Computed values

r²SCAN run on orthorhombic In1 Pt1 Y1 in Pnma finished: unit cell volume (12 atoms) = 261.5 Å³, volume per atom = 21.79 Å³
PBEsol run on orthorhombic As1 B1 Ga3 P3 in Amm2 finished: cell volume V = 293.8 Å³, number of atoms in the cell = 16, volume per atom = 18.36 Å³
PBEsol+U run on rhombohedral Al1 Sb1 Se1 Zn1 in R3m finished: cell volume V (hexagonal axes, Z = 3) = 309.7 Å³, volume per atom = 25.81 Å³
HSEsol run on orthorhombic Ag31 Cu1 S16 in Amm2 finished: unit-cell volume = 1945 Å³, number of formula units Z = 2
PET-OMat-S+D3(BJ) (machine-learned potential) run on monoclinic Hf2 S5 Se1 Sn1 in Cm finished: unit-cell volume = 406.7 Å³, number of atoms in the cell = 18, volume per atom = 22.59 Å³
PET-MAD-S 1.6 (machine-learned potential) run on rhombohedral Mg1 Pb3 S2 Se2 in R3m finished: unit-cell volume (hexagonal axes, Z = 3) = 618.7 Å³
r²SCAN run on tetragonal Al4 Ni1 Zn1 in I4₁/amd finished: unit cell volume (Z = 4) = 383.5 Å³
r2SCAN+SOC run on YPt4CuGa2 in P4/mmm finished: volume of the unit cell (8 atoms) = 125.8 Å³, volume per atom = 15.72 Å³
r²SCAN run on triclinic Ag1 Cu1 Se3 Si1 in P1 finished: cell volume = 135.7 Å³, number of atoms in the cell = 6
PBE+D3(BJ) run on hexagonal Al4 P1 S3 Sb1 in P6̄m2 finished: unit-cell volume = 183.9 Å³, number of atoms in the cell = 9
PBEsol run on monoclinic tantalum diphosphide (TaP₂) in C2/m finished: volume of the conventional unit cell (12 atoms) = 186.9 Å³
r²SCAN run on Sr5Mn5O13 in P4/m finished: volume of the unit cell (Z = 1) = 281.3 Å³
r²SCAN run on LiNiSi in P4/nmm finished: cell volume V = 86.94 Å³, number of formula units Z = 2, volume per atom = 14.49 Å³
r²SCAN run on rhombohedral Ge2 O1 Si6 Y1 in R3̄m finished: cell volume V (hexagonal axes, 60 atoms) = 1180 Å³
r2SCAN+rVV10 run on cubic Cs3 F6 Tb1 in Fm3̄m finished: unit-cell volume (Z = 4) = 962.8 Å³
r²SCAN run on cubic F3 Rb1 Sn1 in Pm3̄m finished: volume of the conventional unit cell (5 atoms) = 103.0 Å³